DFT results

crystal, space group, theory, elastic constant (C11) [GPa], elastic constant (C12) [GPa], elastic constant (C13) [GPa], elastic constant (C33) [GPa], elastic constant (C44) [GPa], elastic constant (C14) [GPa]
TmMo6S8, R-3, DFT-r2SCAN, 134, 56.0, 73.9, 256, 58.9, 20.5